Formula & Symmetry & Functional & Electron band mass [m_0] \\
\hline
LiNb$_7$O$_{12}$ & P2$_1$/c & r²SCAN & 8.80 \\
K$_2$NaAlBi$_2$ & Ibam & r2SCAN+rVV10 & 0.12 \\
Na$_3$Ag(CO$_3$)$_2$ & C2/m & r²SCAN & 0.70 \\
Cs2PbGeBr6 & Fm-3m & r2SCAN+rVV10 & 0.24 \\
BePb3Te3S & R3m & TASK & 1.06 \\
Cs$_2$Ni$_3$Se$_4$ & Fmmm & r2SCAN+rVV10 & 1.20 \\
Cs$_2$TcBr$_5$Cl & I4mm & r2SCAN+rVV10 & 2.90 \\
CuTeSeCl & P21/c & r2SCAN+rVV10 & 1.00 \\